{"formula": "ScTiTaO6", "sg": "P21/c", "xc": "DFT-r2SCAN", "unit cell volume [Å³]": 403.6, "number of formula units Z": 4}
{"formula": "Y2AgGe", "sg": "Amm2", "xc": "DFT-r2SCAN", "unit cell volume [Å³]": 193.3, "number of atoms in the cell": 8}
{"formula": "TiO2-II", "xc": "SevenNet-l3i5 (machine-learned potential)", "unit cell volume [Å³]": 126.3, "number of formula units Z": 4}
{"formula": "L12 Ni3Ga", "xc": "DFT-PBEsol", "unit cell volume [Å³]": 43.95, "number of formula units Z": 1}
{"formula": "Pb5Bi2O2", "sg": "P4/mmm", "xc": "SCAN", "unit cell volume (9 atoms) [Å³]": 239.0, "volume per atom [Å³]": 26.56}
{"formula": "Y2RuCo", "sg": "Fm-3m", "xc": "SevenNet-l3i5 (machine-learned potential)", "unit cell volume (Z = 4) [Å³]": 311.7}
{"formula": "Na2ThSb2", "sg": "P-3m1", "xc": "DFT-HSE06", "unit cell volume (Z = 1) [Å³]": 157.7, "volume per atom [Å³]": 31.54}
{"formula": "Cs2TeBr3I3", "sg": "R3m", "xc": "DFT-PBE", "unit cell volume (hexagonal axes, Z = 3) [Å³]": 1220}